Computed values

orthorhombic MnCo3Ga12 [Amm2, orthorhombic] was studied in DFT-r2SCAN, where its net spin moment equals 0.1 μB per atom.
Within r²SCAN+rVV10, amorphous Ga8Ge11Se81 (remark: a learned potential made the glass; this method failed its lab check; its conductivities tend to be low) is found to have a 100 K thermal conductivity by the Allen-Feldman (AF) method of 0.125 W m-1 K-1, a 150 K thermal conductivity by the Allen-Feldman (AF) method of 0.132 W m-1 K-1, a 200 K thermal conductivity by the Allen-Feldman (AF) method of 0.135 W m-1 K-1, a 250 K thermal conductivity by the Allen-Feldman (AF) method of 0.136 W m-1 K-1, a 400 K thermal conductivity by the Allen-Feldman (AF) method of 0.138 W m-1 K-1 and a 500 K thermal conductivity by the Allen-Feldman (AF) method of 0.139 W m-1 K-1.
Within r²SCAN+U, triclinic BiNiCrO5 [P-1, triclinic] is found to have a principal component of the electric field gradient at the bismuth site of -68.5 ×10²¹ V/m², an electric field gradient asymmetry η at the bismuth nucleus of 0.33, a magnitude of the Bi quadrupole coupling constant of 699 MHz, a highest Bi NQR frequency of 115 MHz, a principal component of the electric field gradient at the nickel site of 1.48 ×10²¹ V/m² and an electric field gradient asymmetry η at the nickel nucleus of 0.27.
Within r²SCAN+U+rVV10 shifted to the HSE06 gap, orthorhombic Rb3FeBr5 [Ibam, orthorhombic] is found to have a long-wavelength refractive index of 1.72, an electronic part of the relative permittivity (ε_el) of 2.95, a refractive index n (λ = 589 nm) of 1.75, a long-wavelength refractive-index anisotropy of 0.015, a double refraction for 589 nm light of 0.019 and an Abbe's number of 31.
Within DFT-r2SCAN, orthorhombic Pd4SnAs [Pnma, orthorhombic] is found to have an average volume per atom of 16 Å3/atom.
orthorhombic VZr2TiN4 [Cmmm, orthorhombic] was studied in DFT-r2SCAN (remark: doubtful), where its net spin moment equals 0.2 μB per atom.
Ruddlesden–Popper Sr3Ti2O7 [I4/mmm] (-1.6% biaxial strain in the (001) plane) was studied in DFT (LDA), where its strain energy E_s equals 7.661 meV atom⁻¹ and its mean in-plane stress (negative in compression) equals -6.098 GPa.
cubic V6PtNi [Pm-3, cubic] was studied in HSE12, where its calculated energy gap equals 0.0 eV.
Within DFT-r2SCAN, monoclinic AgHS [C2/m, monoclinic] is found to have a unit cell dimension a of 7.616 Å, a length of lattice vector b of 4.390 Å and a c-axis lattice parameter of 6.121 Å.
Within PBEsol+U, Mg3ZnS3Te [R3m] (remark: doubtful) is found to have a m_h* (harmonic average over directions) of 0.508 m_0.
monoclinic MoPdPt4 [C2/m, monoclinic] was studied in DFT-r2SCAN, where its occupation n_4d per Mo atom equals 5.1, its mean energy of the filled molybdenum 4d states measured from the Fermi level equals -3.15 eV, its occupation n_4d per Pd atom equals 9.2, its mean energy of the filled palladium 4d states measured from the Fermi level equals -3.29 eV, its occupation n_5d per Pt atom equals 8.9 and its mean energy of the filled platinum 5d states measured from the Fermi level equals -3.64 eV.
Within DFT-r2SCAN, triclinic AgS2O7 (silver(II) disulfate) [P-1, triclinic] (300 K) is found to have a median speed of heat-carrying phonons along the lowest-κ direction of 1.2 km s⁻¹.
the orthorhombic NiSi (111)/orthorhombic RbO (011) interface was studied in r²SCAN+rVV10 with HSE06 band edges (remark: this method failed a lab check: a barrier's change between two metals on one substrate), where its Φ_Bn equals 2.59 eV and its Φ_Bp equals 0.91 eV.
Within DFT-r2SCAN, YIrH6 [R-3m] is found to have a minimum Ir–H interatomic distance of 1.64 Å and a minimum Y–H interatomic distance of 2.45 Å.
Within DFT-r2SCAN, orthorhombic FeCo3Ge [Cmcm, orthorhombic] is found to have a resistivity × MFP, worst axis of 17.4 ×10⁻¹⁶ Ω m² and a spin polarization P of the electric current of 78 %.
Within DFT-r2SCAN, La6CoPd2 [P21/c] is found to have a volume dependence of the magnetic moment, ∂ln m/∂ln V of 4.39 and a modulus of hydrostatic compression of 33.8 GPa.